First-principles data

compound, space group, theory, remark, result
Ta₆BeGe₂, #189, DFT-PBEsol, -, volume of the conventional unit cell (Z = 1) 142.8 Å³; volume per atom 15.87 Å³
V₃MoRu₂, #123, DFT (LDA), -, volume of the conventional unit cell 79.31 Å³; number of atoms in the cell 6
La3ZnIn2, P4/mmm, MS-B86bl, -, volume of the conventional unit cell (Z = 1) 175.1 Å³; volume per atom 29.18 Å³
Y3ScZn2, P4/mmm, DFT-r2SCAN, -, volume of the conventional unit cell (Z = 1) 150.2 Å³
Ti2AlC MAX phase, P63/mmc, DFT-PBEsol, -, volume of the conventional unit cell (Z = 2) 109.0 Å³
ordered YSe₀.₇₅S₀.₂₅, #123, r2SCAN+rVV10, -, volume of the conventional unit cell (8 atoms) 184.1 Å³
C15 ZrV₂, -, PET-MAD-S 1.6 (machine-learned potential), -, volume of the conventional unit cell 401.6 Å³; number of formula units Z 8
Y2PS, P4/mmm, SevenNet-0 (machine-learned potential), -, volume of the conventional unit cell (Z = 1) 88.10 Å³; volume per atom 22.03 Å³
WCoPt, #44, DFT-PBEsol, -, volume of the conventional unit cell (Z = 2) 80.90 Å³; volume per atom 13.48 Å³
inverse spinel NiFe₂O₄, #74, r2SCAN+U, -, volume of the conventional unit cell (28 atoms) 291.8 Å³
LaPd, #62, DFT-PBEsol, -, volume of the conventional unit cell 195.7 Å³; number of atoms in the cell 8; volume per atom 24.46 Å³
Pt₂FeAl, #139, DFT-r2SCAN, -, volume of the conventional unit cell (8 atoms) 112.6 Å³
α-HgI₂, -, vdW-DF-cx, doubtful: it relaxed to a cell whose proportions differ from the given one's by over 8%, volume of the conventional unit cell (Z = 2) 224.0 Å³
BaCuO, #139, DFT-PBE, -, volume of the conventional unit cell (24 atoms) 495.8 Å³; volume per atom 20.66 Å³
MgCdZn₂, #139, DFT-PBEsol, -, volume of the conventional unit cell 138.6 Å³; number of formula units Z 2; volume per atom 17.33 Å³
CaBiN, #57, r2SCAN+rVV10, -, volume of the conventional unit cell 251.9 Å³; number of formula units Z 4
YScInN3, Pmmn, DFT-r2SCAN, -, volume of the conventional unit cell 154.9 Å³; number of formula units Z 2
K2CaIBr3, Cm, DFT-PBEsol, -, volume of the conventional unit cell (Z = 2) 475.4 Å³
NaFeO₆Br, #149, DFT-r2SCAN, -, volume of the conventional unit cell 104.5 Å³; number of atoms in the cell 9
AuCrSnTe₅, #65, r2SCAN+rVV10, -, volume of the conventional unit cell 429.8 Å³; number of formula units Z 2
C4H16B5NO11, P1, r2SCAN+D3(BJ), doubtful: the cell isn't fully relaxed, volume of the conventional unit cell 675.1 Å³; number of atoms in the cell 74; volume per atom 9.123 Å³
La₄ZnGe₃, #25, DFT-r2SCAN, -, volume of the conventional unit cell 218.6 Å³; number of atoms in the cell 8
Rb₃Bi₂Br₉, #14, r2SCAN+rVV10, -, volume of the conventional unit cell 2043 Å³; number of atoms in the cell 56
MgPtPd2, P4/mmm, PET-OMAD-S (machine-learned potential), -, volume of the conventional unit cell (4 atoms) 59.53 Å³
RuV₂O₆, #2, r2SCAN+U, -, volume of the conventional unit cell 724.3 Å³; number of formula units Z 8; volume per atom 10.06 Å³
TaVCo, Ima2, SOGGA11, -, volume of the conventional unit cell (Z = 4) 176.4 Å³
Bi₂Al₄O₉, #55, PET-OMAD-S (machine-learned potential), -, volume of the conventional unit cell (30 atoms) 357.8 Å³; volume per atom 11.93 Å³
Ba2ZnCd, Fm-3m, DFT-HSE06, -, volume of the conventional unit cell 596.4 Å³; number of formula units Z 4
TiMoCN, #99, DFT-HSE06, -, volume of the conventional unit cell 78.29 Å³; number of atoms in the cell 8
BSb, #42, DFT (LDA), -, volume of the conventional unit cell (Z = 4) 176.7 Å³
NiGa2Se4, P-42m, DFT-HSE06, -, volume of the conventional unit cell (Z = 1) 169.4 Å³; volume per atom 24.20 Å³
La₃SnO₂, #139, DFT-r2SCAN, -, volume of the conventional unit cell (12 atoms) 285.0 Å³; volume per atom 23.75 Å³